Calculated properties

When Mn3GaN (cubic, Pm-3m) is measured, the ordered moment is 2.34 μB (for Mn, 4.2 K). At the AM05 level, the manganese gallium nitride Mn<sub>3</sub>GaN (space group No. 123) (remark: not the ground state; doubtful: the cells may be in different spin or electronic states, so their differences needn't come from the stated change) shows a D(E) averaged from about 0.4 eV below to about 0.4 eV above E<sub>F</sub> of 0.955 states/eV per atom and a highest spin magnetic moment among all atomic sites of 1.676 μ_B.

At the DFT-PBEsol level, the yttrium antimonide YSb<sub>2</sub> (space group No. 129) shows a D(E) averaged from about 0.4 eV below to about 0.4 eV above E<sub>F</sub> of 0.563 states/eV per atom.

At the DFT-r2SCAN level, the calcium lanthanum aluminum oxide Ca<sub>2</sub>LaAlO (space group No. 123) shows a D(E) averaged from about 0.4 eV below to about 0.4 eV above E<sub>F</sub> of 0.260 states/eV per atom.

According to DFT-r2SCAN, Hf<sub>5</sub>ZrC<sub>3</sub>N<sub>3</sub> (space group No. 38) has a D(E) averaged from about 0.4 eV below to about 0.4 eV above E<sub>F</sub> of 0.209 states/eV per atom.

According to DFT-HSE06, the calcium cadmium copper oxide CaCdCu<sub>4</sub>O<sub>6</sub> (space group No. 25) (-1.5% (100) biaxial strain) has a D(E) averaged from about 0.4 eV below to about 0.4 eV above E<sub>F</sub> of 0.201 states/eV per atom, a ΔE vs. the undeformed cell of 2.044 meV/atom and an average in-plane stress (tensile positive) of -1.806 GPa.

According to DFT-HSE06, the cobalt palladium selenide Co<sub>2</sub>PdSe<sub>4</sub> (space group No. 2) (C2/m ordering) has a D(E) averaged from about 0.4 eV below to about 0.4 eV above E<sub>F</sub> of 0.299 states/eV per atom.

According to DFT-PBEsol, the Cr-Fe-Pt compound Cr<sub>6</sub>FePt<sub>5</sub> (space group No. 71) (remark: doubtful) has a D(E) averaged from about 0.4 eV below to about 0.4 eV above E<sub>F</sub> of 0.995 states/eV per atom, a spin polarisation of the electronic states near the Fermi level of 22.55 % and a highest spin magnetic moment among all atomic sites of 1.705 μ_B.

According to BEEF-vdW, the Hf-Nb-Rh compound HfNbRh<sub>6</sub> (space group No. 123) has a D(E) averaged from about 0.4 eV below to about 0.4 eV above E<sub>F</sub> of 0.769 states/eV per atom.